Simulation summary

When D022 Al₃V (uniaxial strain ε = -1.6% along [110]) is calculated with PBE, the lowest zone-center optical phonon frequency (negative if imaginary) is 216.6 cm-1.